According to PBEsol, BaAgAl2 (space group R-3m) has a formation energy per atom of -0.22 eV per atom.
At the PBE0 level, the scandium-scandium pair (Sc_Hf–Sc_Hf) in monoclinic hafnium dioxide (remark: the host may rearrange around Sc_Hf–Sc_Hf(+2); the host may rearrange around Sc_Hf(+1)) shows a complex binding energy (energy cost of separating the pair) for (Sc_Hf–Sc_Hf)²⁺ formed from Sc_Hf¹⁺ + Sc_Hf¹⁺ of 1.36 eV.
At the vdW-DF3-opt2 level, SbSBr (space group Pnma) shows a calculated minimum direct band gap of 1.75 eV. Measurements on it find a band gap of 2.2 eV (single crystal, photoconductivity spectrum).
At the r2SCAN level, Ga3CuAs2Se2 (space group P-4m2) shows an electronic dielectric permittivity εel (r2SCAN meta-GGA) of 11.16.
According to r2SCAN, In2Ag5 (space group C2/c) has a principal component of the electric field gradient at the indium site of -4.93 ×10²¹ V/m², an electric field gradient asymmetry η at the indium nucleus of 0.23, a magnitude of the In quadrupole coupling constant of 92.1 MHz and a highest-frequency In NQR line of 15.3 MHz.
According to r²SCAN+U, potassium manganese chloride (KMnCl3) (space group Pnma) has an energy above the convex hull of 0.0 meV/atom and a calculated density of 2.70 g/cm3. In experiments on KMnCl3 (tetragonal perovskite), the density is 2.67 g/cm³ (flotation in toluene).
At the r2SCAN level, CsGaHP3O10 (space group P2/c) shows an elastic shear modulus of 24.2 GPa, a tensile modulus of 62.1 GPa, a Poisson ratio (ν) of 0.28, a calculated density of 3.27 g/cm3, a bulk modulus of 46.8 GPa and an elastic anisotropy index Aᵁ of 3.6. Experimentally, CsGaHP3O10 (orthorhombic) has a density of 3.302 g/cm³ (calculated from X-ray cell).
According to r2SCAN, ZnAuAgZr (space group F-43m) has a K0 of 132 GPa.
At the r2SCAN level, In2Cu2PdNiZr2 (space group P-4m2) shows an elastic shear modulus of 51.0 GPa, a tensile modulus of 137 GPa, a Poisson ratio (ν) of 0.34, a calculated density of 8.88 g/cm3, a bulk modulus of 141 GPa and an elastic anisotropy index Aᵁ of 1.3.
According to HSE06, TaCs2I4Br2 (space group C2/m) has a calculated bandgap of 1.34 eV.
According to r²SCAN+rVV10 with HSE06 band edges, cadmium-site lithium (Li_Cd) in Cd3SeS2 (space group Fdd2) (site 16b at 0.01 0.42 0.51) (remark: further charges may be stable) has a PL FWHM (300 K, electron capture, initial charge 0) of 0.41 eV.
At the r2SCAN level, SnSc3 (space group Pm-3m) shows a bare Drude plasma energy of 3.05 eV, an energy of the lowest-lying plasmon of 13.98 eV, an αs (opaque sample) of 50 %, a visible light transmittance of a 10 nm film of 31 % and an interband ε2 averaged over 800–2500 nm of 26.
At the PET-OMat-S (machine-learned potential) level, Cd5S2Se3 (space group I4/mmm) (-3.6% uniaxial strain along [001]) shows an E(ε) − E(0) of 9.355 meV/atom and a stress along the uniaxial loading direction (positive for tension) of -3.839 GPa.
At the r2SCAN level, Ga2SiSe (space group I-42d) shows a threshold energy for strong absorption (10 per micrometer) of 2.069 eV, an optical reflectivity at a wavelength of 589 nm of 40.68 %, a RI at 589 nm of 4.451, an extinction coefficient k at 589 nm of 0.545, a RI at 193 nm of 1.307 and an extinction coefficient k at 193 nm of 2.562.
According to r²SCAN+rVV10 shifted to the HSE06 gap, ReSe2Cl12 (space group Fdd2) has a RI (long-wavelength limit) of 2.18, a high-frequency dielectric constant ε∞ of 4.74, a RI at 589 nm of 2.32, a birefringence in the long-wavelength limit of 0.037, a birefringence at 589 nm of 0.053 and a direct absorption edge (α = 1 μm⁻¹) of 2.62 eV.
At the MACE-MPA-0 (machine-learned potential) level, perovskite potassium tantalum oxide (+1% biaxial strain in the (110) plane) shows an E(ε) − E(0) of 2.815 meV/atom and a mean biaxial stress (tension positive) of 3.397 GPa.
At the r2SCAN level, GaAuBaGe2 (space group I-4m2) shows a resistivity–mean free path product along the worst axis of 31.6 ×10⁻¹⁶ Ω m².
According to r²SCAN+U, BaMo2O3(PO4)(P2O7) (space group Cc) has an elastic modulus c46 of -11.4 GPa.
According to r2SCAN, Sr3V2O3S4 (space group P63) (at 300 K) has an a-axis lattice thermal conductivity of a single 100 nm grain of 0.84 W/(m K), a κL along b in a single 100 nm grain of 0.84 W/(m K) and a grain-interior phonon thermal conductivity parallel to c at 100 nm grain size of 1.7 W/(m K).
At the HSE06 level, TcAgF5 (space group C2/c) shows a calculated minimum direct band gap of 3.23 eV.
According to r2SCAN, GdMoC2 (space group Pnma) has a total magnetic moment per atom of 0.00 μB per atom.
According to r²SCAN+U, CrCa2SbO6 (space group P2_1/c) (at 300 K) has an a-axis lattice thermal conductivity of a single 100 nm grain of 5.3 W/(m K), a κL along b in a single 100 nm grain of 5.1 W/(m K) and a grain-interior phonon thermal conductivity parallel to c at 100 nm grain size of 5.3 W/(m K).
At the r²SCAN+rVV10 shifted to the HSE06 gap level, Tl2K2Se2S (space group C2/m) shows a RI (long-wavelength limit) of 3.78, a high-frequency dielectric constant ε∞ of 14.3, a birefringence in the long-wavelength limit of 3.217, a birefringence at 589 nm of 2.928, a direct absorption edge (α = 1 μm⁻¹) of 0.59 eV and a calculated absorption onset relative to the band gap of 0.15 eV.
According to r2SCAN, PtCoVNb (space group Pmmm) has a resistivity–mean free path product along the worst axis of 13.2 ×10⁻¹⁶ Ω m².
At the HSE06 level, N on O's site in Y3IrO6 (space group R-3) (site 18f at 0.03 0.2 0.89) (remark: further charges may be stable) shows a trap level Et − Ev (1-/0) of 0.67 eV and a trap depth Ec − Et (1-/0) of 3.18 eV.
According to r²SCAN+U shifted to the HSE06 gap, CrTlLi2F6 (space group C2/c) has a refractive index na at 589 nm of 1.61, a refractive index n along [010] at λ = 589 nm of 1.65 and a c-axis refractive index at 589 nm of 1.67.
At the r2SCAN level, Zn2Ga4Al5 (space group P-1) shows an elastic modulus c44 of 23.7 GPa, an elastic modulus c55 of 15.9 GPa, an elastic modulus c66 of 31.8 GPa, an elastic modulus c14 of 4.2 GPa, an elastic modulus c15 of -0.6 GPa and an elastic modulus c16 of 0.2 GPa.
According to HSE06, Mg2Si2As3P (space group C2) has a total magnetic moment per atom of 0.00 μB per atom.
At the r²SCAN+rVV10 level, the Sc (0001)/1L InSe junction (remark: the sheet didn't stay whole) shows an unrelaxed work of separation W_sep of 6.73 J/m2, a vertical distance between the monolayer and the surface of 1.46 Å, a work function Φ of the contact of 3.61 eV and a vacuum level (VL) shift due to the added sheet of 1.46 eV.
According to r²SCAN+rVV10, BaNaAsS3 (space group P2_1/c) has a mh* along b of 2.6 m₀, a hole mass 19° off [10−1] of 2.7 m₀ and a hole mass 4° off [101] of 5.1 m₀.
At the r2SCAN level, ScSbSe (space group P4/nmm) shows a principal component of the electric field gradient at the scandium site of -1.32 ×10²¹ V/m², an electric field gradient asymmetry η at the scandium nucleus of 0.00, a magnitude of the Sc quadrupole coupling constant of 7.01 MHz, a highest-frequency Sc NQR line of 1.50 MHz, a principal component of the electric field gradient at the antimony site of -28.7 ×10²¹ V/m² and an electric field gradient asymmetry η at the antimony nucleus of 0.00.
At the LDA level, Cu3GeN (space group Pm-3m) shows a DOS within ~0.2 eV of EF of 0.448 states/eV per atom.